Calculated properties

| formula | space group | case | theory | remark | result |
|---|---|---|---|---|---|
| triclinic C7H10CuO10 | No. 2 | - | r²SCAN+rVV10 | - | electron DOS effective mass 16 m₀; CB effective density of states at 300 K 1.5e+21 cm^-3; energy distance to the next-lowest conduction band with the same spin orientation 0.07 eV; separation between the spin-up and spin-down conduction band minima 0.63 eV; density-of-states mass md* for holes 9.5 m₀; Nv at 300 K 7.4e+20 cm^-3 |
| orthorhombic ordered Mg0.2Cd0.4Hg0.4S | No. 44 | - | BEEF-vdW | - | hole effective mass mh* harmonically averaged over directions 0.325 m₀ |
| Rb2MnO4 | Pnma | (101) surface | r²SCAN | - | surface formation energy 0.28 J/m^2 |
| hexagonal TiBeB | No. 194 | - | r²SCAN | - | V/N 9.7 Å³/atom |
| tetragonal lanthanum tantalate | No. 88 | (001) facet, 11.5 Å thick | vdW-DF2 | - | surface electron affinity (EA) 2.97 eV |
| orthorhombic Ag2Au4Ga3 | No. 64 | - | r²SCAN | - | C_abs/V of a small sphere in water (400–700 nm) 17 μm²/μm³; C_abs/V of a small sphere in water (700–1350 nm) 2.7 μm²/μm³ |
| tetragonal LaRhPdIn2 | No. 129 | - | r²SCAN | - | C_abs/V of a small sphere in water (400–700 nm) 23 μm²/μm³; C_abs/V of a small sphere in water (700–1350 nm) 6.0 μm²/μm³ |
| melt-quenched amorphous scandium-oxygen (40 at.% Sc and 60 at.% O) | - | Br-on-O substitution, avg. over sites | HSE | this method failed its lab check; a learned potential made the glass | effective Hubbard correlation energy U of the defect in the 0 charge state 0.40 eV |
| ε-Cu3Sn | Pmmn | - | r²SCAN | - | average net Bader charge per Cu atom -0.08 e; average net Bader charge per Sn atom 0.23 e |
| monoclinic Ca5Si4 | No. 12 | - | r²SCAN | - | ⟨V_Bader⟩(Ca) 15.6 Å^3; ⟨V_Bader⟩(Si) 36.5 Å^3 |
| MoNi/a-ZrO2 interface | - | - | r²SCAN with HSE06 band edges | a learned potential made the glass; doubtful | φBp 3.705 eV |
| alpha-Ba2ZrF8 | - | (011) facet, F termination above Ba, F, F and 2 F, from the bulk band edges | r²SCAN | - | surface electron affinity (EA) 0.73 eV |